First-principles data

crystal; expt.; method; remark; result
K3Sb (0001) on top of 4H SiC (0001)A; -; r2SCAN+rVV10 with HSE06 band edges; -; conduction-band offset (K3Sb minus SiC) -2.03 eV
cubic CdS (111)A on top of Sb2TeSe2 (0001); -; r2SCAN+rVV10 with HSE06 band edges; -; conduction-band offset (CdS minus Sb2TeSe2) 1.21 eV
F-43m InP(110) on F-43m ZnSe(110); -; r2SCAN+rVV10 with HSE06 band edges; this method missed its lab check; conduction-band offset (InP minus ZnSe) -0.38 eV
AlAs (110) on top of Ge (110); the interface of Ge with AlAs: conduction band offset 0.67 eV (in size, average, amorphous or crystalline Ge on AlAs and AlAs on Ge(100), photoemission); r2SCAN+rVV10; this method missed its lab check; conduction-band offset (AlAs minus Ge) 0.14 eV